{"formula": "rhombohedral Li2TaSbO6", "sg": "R3, no. 146", "xc": "DFT (r2SCAN)", "nearest neighbours (Ta–O) [Å]": 1.95, "nearest neighbours (Sb–O) [Å]": 1.96, "nearest neighbours (Li–O) [Å]": 1.98}
{"formula": "tetragonal La2Ni3AgSn4", "sg": "P-4m2, no. 115", "xc": "DFT (r2SCAN)", "bulk modulus [GPa]": 96}
{"formula": "tetragonal Ti4WCo5", "sg": "P4/mmm, no. 123", "xc": "DFT (r2SCAN)", "remark": "metallic, and in good metals electrons carry most of the heat", "bulk over shear modulus": 1.90, "longitudinal sound speed [km/s]": 6.02, "transverse sound speed [km/s]": 3.35, "mean sound speed [km/s]": 3.73, "Debye temperature [K]": 468, "minimum lattice thermal conductivity [W/(m K)]": 1.3}
{"formula": "antiperovskite rubidium auride oxide", "xc": "r2SCAN with spin–orbit coupling", "remark": "The undoped crystal's own electrons and holes change the coefficient by 10 μV/K or more up to 10¹⁹ per cm³ at 300 K, up to 10²⁰ at 600 K and up to 10²¹ at 900 K, and the second set's often at heavier doping and lower temperature too. Those values, of which some even have their sign reversed, hang on the gap, and on giving electrons and holes the same relaxation time. r2SCAN usually makes a gap too narrow. HSE06 gives these bands a gap of 0.94 eV", "undoped carriers of each sign (300 K) [per cm³]": 1.7e+18, "undoped carriers of each sign (600 K) [per cm³]": 3.3e+19, "undoped carriers of each sign (900 K) [per cm³]": 1.1e+20}